Simulation summary

Task: estimate the r2SCAN+U result for CrSnO4 (I-4m2, no. 119).
Answer: reflectivity for light of wavelength 450 nm 15 %, reflectivity for light of wavelength 550 nm 14 %, reflectivity for light of wavelength 633 nm 10 % and reflectivity for light of wavelength 650 nm 12 %

Q: What does PBEsol give for ordered Ge0.25Si0.75 (P2/m, no. 10)?
A: The lowest zone-centre optic mode frequency (negative when imaginary) is 70.27 cm-1.

Q: What does r2SCAN+rVV10 give for K2B2S7 (C2/c)?
A: The shear modulus of elasticity is 12 GPa and the elastic modulus (E) is 31 GPa.

Task: estimate the r2SCAN result for MgCu6Al6 (Immm, no. 71).
Answer: average volume of magnesium atoms by Bader partitioning 6.2 Å³, average volume of copper atoms by Bader partitioning 17.5 Å³ and average volume of aluminum atoms by Bader partitioning 11.5 Å³